{"compound": "PdTe₂ (0001)/YGe (111)", "method": "r2SCAN+rVV10", "work of separation [J/m^2]": 1.33, "shortest distance across the interface [angstrom]": 2.62, "contact potential V_c [eV]": 1.13}
{"compound": "InBi₂Se₄", "space_group": "R3̄m, #166", "method": "LDA+SOC", "computed energy gap [eV]": 0.00}
{"compound": "Si₂(CN₂)N₂", "space_group": "Aea2, #41", "system": "silicon vacancy, in equilibrium with the phases into which the crystal would decompose", "method": "r2SCAN with HSE06 band edges", "charge-state -4 formation energy (E_F at the VB maximum) [eV]": 19.84}
{"compound": "lithium scandate", "space_group": "I4₁/amd, #141", "system": "neutral oxygen vacancy, O-rich", "method": "r2SCAN", "formation energy [eV]": 7.23}
{"compound": "TiAl₃ (101)/NiTe₂ (0001)", "method": "r2SCAN+rVV10", "work of separation [J/m^2]": 1.70, "shortest distance across the interface [angstrom]": 2.56, "contact potential V_c [eV]": -0.22}
{"compound": "orthorhombic perovskite CaCrO₃", "method": "r2SCAN", "theoretical density [g/cm3]": 4.45, "energy relative to the most stable decomposition products [meV atom⁻¹]": 33, "crystal binding energy relative to isolated atoms [eV per atom]": 5.50}
{"compound": "TiZr3S4Se4", "space_group": "P3m1", "method": "r2SCAN+rVV10", "computed minimum vertical band gap [eV]": 0.586}
{"compound": "Im-3m Ta(110) on Pm-3m LaAlO3(110)", "method": "r2SCAN+rVV10 with HSE06 band edges", "remark": "this method failed a lab check: a barrier's change between two metals on one substrate", "electron barrier height [eV]": 0.459, "hole barrier height [eV]": 4.41}
{"compound": "ZrGeTe₃", "space_group": "Pnma, #62", "method": "HSE06+D3", "heat of formation [eV per atom]": -0.61}
{"compound": "BiTi₂TaO₈", "space_group": "C2/m, #12", "method": "r2SCAN", "elastic constant C46 [GPa]": 1.8}
{"compound": "BiNbO4", "space_group": "P-1", "system": "Sn on Bi's site, site 2i at 0.22 0.17 0.13, in the growth that favours it most", "method": "r2SCAN with HSE06 band edges", "charge-state +1 formation energy (E_F at the VB maximum) [eV]": -1.62, "charge-state 0 formation energy (E_F at the VB maximum) [eV]": 1.33, "charge-state -1 formation energy (E_F at the VB maximum) [eV]": 3.41}
{"compound": "PbSiGe₂", "space_group": "Amm2, #38", "method": "PET-OMat-S (machine-learned potential)", "volume per atom [Å³/atom]": 27.2}
{"compound": "CdZnS2", "space_group": "Pmc21", "method": "r2SCAN", "mean phonon frequency ⟨ω⟩ for Cd atoms [cm⁻¹]": 101, "mean phonon frequency ⟨ω⟩ for Zn atoms [cm⁻¹]": 145, "mean phonon frequency ⟨ω⟩ for S atoms [cm⁻¹]": 260}
{"compound": "CaMg₂Al₂", "space_group": "I4/mmm, #139", "method": "r2SCAN", "ρλ along the worst axis [×10⁻¹⁶ Ω m²]": 26.5}
{"compound": "AuGa₂Te₄", "space_group": "P4̄2m, #111", "method": "r2SCAN+rVV10", "mean Bader charge on gold atoms [e]": -0.27, "mean Bader charge on gallium atoms [e]": 0.67, "mean Bader charge on tellurium atoms [e]": -0.27}
{"compound": "manganese(IV) sulfate", "space_group": "R3, #146", "method": "r2SCAN+U", "elastic constant C11 [GPa]": 90.8, "elastic constant C12 [GPa]": 26.4, "elastic constant C13 [GPa]": 39.6, "elastic constant C33 [GPa]": 87.7, "elastic constant C44 [GPa]": 41.1, "elastic constant C14 [GPa]": -6.6}
{"compound": "SrPdPtBi2", "space_group": "P21/m", "method": "r2SCAN+rVV10", "modulus of the palladium nuclear quadrupole coupling e²Qq/h [MHz]": 15.8, "position of the highest-frequency peak in the palladium NQR spectrum [MHz]": 4.27}
{"compound": "Cu₂HgSiSeSTe₂", "space_group": "Cm, #8", "method": "LDA", "remark": "doubtful: it includes the strain energy of another functional's geometry", "heat of formation [eV per atom]": -0.19}
{"compound": "La₅Sn₃", "space_group": "P6₃/mcm, #193", "method": "r2SCAN", "interstitial electron count per f.u.": 0.04}
{"compound": "dihafnium sulfide", "space_group": "P6₃/mmc, #194", "method": "the RPA on formation and cohesion (on r2SCAN's orbitals)", "RPA atomization energy per atom [eV per atom]": 6.27, "formation energy E_f at the RPA level [eV per atom]": -1.13}
{"compound": "NaLa₄AuO₈", "space_group": "Cmmm, #65", "method": "r2SCAN", "E_above_hull [meV atom⁻¹]": 0.0, "crystal binding energy relative to isolated atoms [eV per atom]": 6.01, "theoretical density [g/cm3]": 7.08, "formation enthalpy with spin-orbit coupling [eV per atom]": -2.948}
{"compound": "Ni₂F₅", "space_group": "C2/m, #12", "method": "r2SCAN+U", "interband contribution to ε_2 at 3 eV": 0.84, "interband contribution to ε_2 at 5 eV": 0.94}
{"compound": "ordered AlAs₀.₇₅Sb₀.₂₅", "space_group": "Amm2, #38", "system": "tin on the antimony site, 1 in 4", "method": "r2SCAN", "remark": "doubtful", "substitutional energy [eV]": 1.41}
{"compound": "Os (0001)/Sn-terminated 211 MAX-type Zr₂SnC (0001) interface", "method": "r2SCAN+rVV10", "work of separation [J/m^2]": 3.75, "min(W_sep, 2γ_metal) [J/m^2]": 3.75, "angle of contact [°]": 88.3, "vertical distance across the interface [angstrom]": 2.33}
{"compound": "MnRh₁₄Cu", "space_group": "P4/mmm, #123", "method": "r2SCAN+SOC", "magnetic anisotropy energy density [MJ/m³]": -0.57, "MCA energy [meV per magnetic atom]": -0.77, "spin contribution to the magnetization [T]": 0.08}
{"compound": "BaSn₂O₂(OH)₂", "space_group": "P2₁/m, #11", "method": "r2SCAN+rVV10", "electron band mass [m_e]": 0.81}
{"compound": "SrMnSb₂", "space_group": "P4/nmm, #129", "system": "-0.75% biaxial strain in the (001) plane", "method": "SCAN+rVV10", "net spin moment [μ_B/atom]": 0.00}
{"compound": "Ba₂Au₄GaSi₃", "space_group": "P4̄m2, #115", "method": "r2SCAN", "ρλ along the worst axis [×10⁻¹⁶ Ω m²]": 22.7}
{"compound": "Ni₅SbSe₂", "space_group": "I4/mmm, #139", "system": "121Sb Mössbauer spectrum", "method": "r2SCAN+rVV10", "Sb Mössbauer shift δ (w.r.t. InSb) [mm/s]": 3.32, "eQV_zz(Sb) [mm/s]": 0.32, "Sb-site V_zz [×10²¹ V/m²]": -0.74, "quadrupole asymmetry parameter for antimony": 0.00}
{"compound": "GdGaO3", "space_group": "Pnma", "method": "r2SCAN", "volume per atom [Å³/atom]": 11.2}
{"compound": "MgMnZrS₄", "space_group": "Imma, #74", "method": "r2SCAN", "Mg-site V_zz [×10²¹ V/m²]": -0.67, "quadrupole asymmetry parameter for magnesium": 0.85, "modulus of the magnesium nuclear quadrupole coupling e²Qq/h [MHz]": 3.22, "position of the highest-frequency peak in the magnesium NQR spectrum [MHz]": 0.873, "Mn-site V_zz [×10²¹ V/m²]": 2.89, "quadrupole asymmetry parameter for manganese": 0.13}
{"compound": "La₂Au₂Zn", "space_group": "P4/mbm, #127", "method": "r2SCAN", "ħω_p (intraband, unscreened) [eV]": 3.90, "lowest bare plasma energy over all polarisations [eV]": 3.72, "lowest plasmon energy ħω_pl [eV]": 11.84, "−ε_1/ε_2 at 633 nm": 0.68, "percentage of solar radiation absorbed by an opaque slab [%]": 37, "T_lum (film thickness 10 nm) [%]": 43}